Ba2Cr7O14 (R-3m) | r²SCAN+U | net magnetic moment μ 0.78 μ_B/atom
orthorhombic V2C | LDA | net magnetic moment μ 0.00 μ_B/atom